1. Sr2CuF6 [Pba2]: r2SCAN E_hull 40 meV/atom, E_coh per atom 4.83 eV/atom, mass density 4.34 g cm⁻³; vs experimental value: Sr2CuF6 (P-4b2): density = 4.29 g/cm³ (powder, direct density measurement)
2. Cu2Mg(PO4)2 [C2]: r2SCAN+U E_hull 71 meV/atom, mass density 3.98 g cm⁻³
3. LiEu2RuO6 [P21/c]: r2SCAN E_hull 0.0 meV/atom, E_coh per atom 5.30 eV/atom, mass density 7.26 g cm⁻³
4. K2NpTiO6 [Fm-3m]: r2SCAN E_hull 30 meV/atom, E_coh per atom 5.67 eV/atom, mass density 5.75 g cm⁻³, ΔEf with SOC -2.920 eV/atom
5. HfB2O5 [P21/c]: r2SCAN E_hull 0.0 meV/atom, E_coh per atom 7.16 eV/atom, mass density 6.85 g cm⁻³, ΔEf with SOC -3.037 eV/atom
6. Na2BeSnCl6 [R3]: r2SCAN+rVV10 E_hull 71 meV/atom, E_coh per atom 3.42 eV/atom, mass density 2.53 g cm⁻³, ΔEf with SOC -1.672 eV/atom
7. Rb2PuHCl6 [P-1]: r2SCAN+U E_hull 81 meV/atom, mass density 3.39 g cm⁻³
8. Tl2Sc2SnS6 [C2/m]: r2SCAN+rVV10 E_hull 26 meV/atom, E_coh per atom 4.47 eV/atom, mass density 4.93 g cm⁻³, ΔEf with SOC -1.255 eV/atom